Simulation summary

monoclinic La4GeP2S (space group P2/m) by r2SCAN+rVV10 → EFG Vzz (Ge) 2.40 ×10²¹ V/m², electric field gradient asymmetry η at the germanium nucleus 0.59, abs(CQ) for Ge 11.4 MHz, max. NQR freq. (Ge) 1.84 MHz, EFG Vzz (S) -1.02 ×10²¹ V/m², electric field gradient asymmetry η at the sulfur nucleus 0.22
NbNi3Pt4 (space group I4/mmm) by r2SCAN meta-GGA → EFG Vzz (Nb) -4.29 ×10²¹ V/m², electric field gradient asymmetry η at the niobium nucleus 0.07, abs(CQ) for Nb 33.2 MHz, max. NQR freq. (Nb) 5.53 MHz
orthorhombic MnFe2Cl6 (space group Ibam) by r2SCAN+U+rVV10 → EFG Vzz (Mn) 0.26 ×10²¹ V/m², electric field gradient asymmetry η at the manganese nucleus 0.74, abs(CQ) for Mn 2.06 MHz, max. NQR freq. (Mn) 0.569 MHz, EFG Vzz (Fe) 12.0 ×10²¹ V/m², electric field gradient asymmetry η at the iron nucleus 0.02
Zr8Pd3Zn (space group P4/mmm) by r2SCAN meta-GGA → EFG Vzz (Zn) -1.40 ×10²¹ V/m², electric field gradient asymmetry η at the zinc nucleus 0.00, abs(CQ) for Zn 4.14 MHz, max. NQR freq. (Zn) 1.24 MHz
triclinic Sr4Hf3SnO12 (space group P-1) by r2SCAN meta-GGA → EFG Vzz (Sn) 0.83 ×10²¹ V/m², electric field gradient asymmetry η at the tin nucleus 0.54
orthorhombic NaTlCa2F8 (space group Pmmm) by r2SCAN meta-GGA → EFG Vzz (Na) -0.76 ×10²¹ V/m², electric field gradient asymmetry η at the sodium nucleus 0.55, abs(CQ) for Na 1.90 MHz, max. NQR freq. (Na) 0.997 MHz, EFG Vzz (Tl) 14.3 ×10²¹ V/m², electric field gradient asymmetry η at the thallium nucleus 0.43
GeRuTe (space group P21/c) by r2SCAN meta-GGA → EFG Vzz (Ge) -21.4 ×10²¹ V/m², electric field gradient asymmetry η at the germanium nucleus 0.20, abs(CQ) for Ge 102 MHz, max. NQR freq. (Ge) 16.9 MHz, EFG Vzz (Ru) 12.6 ×10²¹ V/m², electric field gradient asymmetry η at the ruthenium nucleus 0.93
La2FeSi3 (space group Fmmm) by r2SCAN meta-GGA → EFG Vzz (Fe) 9.57 ×10²¹ V/m², electric field gradient asymmetry η at the iron nucleus 0.35
monoclinic Zr3Co4Ga2 (space group C2/m) by r2SCAN meta-GGA → EFG Vzz (Ga) 10.8 ×10²¹ V/m², electric field gradient asymmetry η at the gallium nucleus 0.25, abs(CQ) for Ga 44.8 MHz, max. NQR freq. (Ga) 22.6 MHz
monoclinic Na6Mn2V4O15 (space group P2/c) by r2SCAN+U → EFG Vzz (Mn) 2.67 ×10²¹ V/m², electric field gradient asymmetry η at the manganese nucleus 0.56, abs(CQ) for Mn 21.3 MHz, max. NQR freq. (Mn) 6.06 MHz
trigonal Lu2CH2 (space group P-3m1) by r2SCAN meta-GGA → EFG Vzz (Lu) 3.60 ×10²¹ V/m², electric field gradient asymmetry η at the lutetium nucleus 0.00, abs(CQ) for Lu 304 MHz, max. NQR freq. (Lu) 65.1 MHz, EFG Vzz (C) 0.80 ×10²¹ V/m², electric field gradient asymmetry η at the carbon nucleus 0.00
monoclinic CsKAgI3 (space group P21/m) by r2SCAN+rVV10 → EFG Vzz (Cs) -3.44 ×10²¹ V/m², electric field gradient asymmetry η at the cesium nucleus 0.79, abs(CQ) for Cs 0.285 MHz, max. NQR freq. (Cs) 0.057 MHz, EFG Vzz (K) -0.29 ×10²¹ V/m², electric field gradient asymmetry η at the potassium nucleus 0.66
tetragonal Mg2RhAg (space group P4/mmm) by r2SCAN meta-GGA → EFG Vzz (Mg) 1.13 ×10²¹ V/m², electric field gradient asymmetry η at the magnesium nucleus 0.81, abs(CQ) for Mg 5.44 MHz, max. NQR freq. (Mg) 1.48 MHz, EFG Vzz (Rh) -3.95 ×10²¹ V/m², electric field gradient asymmetry η at the rhodium nucleus 0.00
orthorhombic RbLaHgSe3 (space group Cmcm) by r2SCAN+rVV10 → EFG Vzz (Rb) -0.31 ×10²¹ V/m², electric field gradient asymmetry η at the rubidium nucleus 0.51, abs(CQ) for Rb 0.989 MHz, max. NQR freq. (Rb) 0.516 MHz, EFG Vzz (La) 4.74 ×10²¹ V/m², electric field gradient asymmetry η at the lanthanum nucleus 0.54
trigonal BaMgZn2Ge2 (space group P-3m1) by r2SCAN meta-GGA → EFG Vzz (Ba) -3.36 ×10²¹ V/m², electric field gradient asymmetry η at the barium nucleus 0.00, abs(CQ) for Ba 19.2 MHz, max. NQR freq. (Ba) 9.58 MHz, EFG Vzz (Mg) 0.12 ×10²¹ V/m², electric field gradient asymmetry η at the magnesium nucleus 0.00
BaMoF5 (space group P212121) by r2SCAN+U → EFG Vzz (Ba) 4.44 ×10²¹ V/m², electric field gradient asymmetry η at the barium nucleus 0.32, abs(CQ) for Ba 25.4 MHz, max. NQR freq. (Ba) 12.9 MHz, EFG Vzz (Mo) -3.50 ×10²¹ V/m², electric field gradient asymmetry η at the molybdenum nucleus 0.29
orthorhombic NbWSi (space group Pnma) by r2SCAN meta-GGA → EFG Vzz (Nb) 2.84 ×10²¹ V/m², electric field gradient asymmetry η at the niobium nucleus 0.40, abs(CQ) for Nb 22.0 MHz, max. NQR freq. (Nb) 3.61 MHz, EFG Vzz (W) -15.9 ×10²¹ V/m², electric field gradient asymmetry η at the tungsten nucleus 0.34
KBaBP2O8 (space group Cc) by r2SCAN meta-GGA → EFG Vzz (K) 1.87 ×10²¹ V/m², electric field gradient asymmetry η at the potassium nucleus 0.62, abs(CQ) for K 2.72 MHz, max. NQR freq. (K) 1.45 MHz, EFG Vzz (Ba) 10.8 ×10²¹ V/m², electric field gradient asymmetry η at the barium nucleus 0.89
cubic V23C6 (space group Fm-3m) by r2SCAN meta-GGA → EFG Vzz (C) 0.71 ×10²¹ V/m², electric field gradient asymmetry η at the carbon nucleus 0.00
Y2CSb (space group R-3m) by r2SCAN meta-GGA → EFG Vzz (Y) 1.02 ×10²¹ V/m², electric field gradient asymmetry η at the yttrium nucleus 0.00, EFG Vzz (C) 0.23 ×10²¹ V/m², electric field gradient asymmetry η at the carbon nucleus 0.00, EFG Vzz (Sb) -33.0 ×10²¹ V/m², electric field gradient asymmetry η at the antimony nucleus 0.00
hexagonal Y3MnIn3Ge2 (space group P-62m) by r2SCAN meta-GGA → EFG Vzz (Y) -1.79 ×10²¹ V/m², electric field gradient asymmetry η at the yttrium nucleus 0.57, EFG Vzz (Mn) -0.48 ×10²¹ V/m², electric field gradient asymmetry η at the manganese nucleus 0.00, abs(CQ) for Mn 3.84 MHz, max. NQR freq. (Mn) 1.15 MHz
SrMg6Ag2 (space group P4/mmm) by r2SCAN meta-GGA → EFG Vzz (Sr) 2.28 ×10²¹ V/m², electric field gradient asymmetry η at the strontium nucleus 0.00, abs(CQ) for Sr 16.8 MHz, max. NQR freq. (Sr) 2.80 MHz, EFG Vzz (Ag) -4.45 ×10²¹ V/m², electric field gradient asymmetry η at the silver nucleus 0.00
monoclinic AuInS (space group P21/c) by r2SCAN meta-GGA → EFG Vzz (In) -17.0 ×10²¹ V/m², electric field gradient asymmetry η at the indium nucleus 0.58, abs(CQ) for In 317 MHz, max. NQR freq. (In) 51.4 MHz, EFG Vzz (S) -3.67 ×10²¹ V/m², electric field gradient asymmetry η at the sulfur nucleus 0.82
RaRuCl6 (space group C2/c) by r2SCAN+rVV10 → EFG Vzz (Ra) 5.84 ×10²¹ V/m², electric field gradient asymmetry η at the radium nucleus 0.63, EFG Vzz (Ru) 16.8 ×10²¹ V/m², electric field gradient asymmetry η at the ruthenium nucleus 0.09, abs(CQ) for Ru 187 MHz, max. NQR freq. (Ru) 56.1 MHz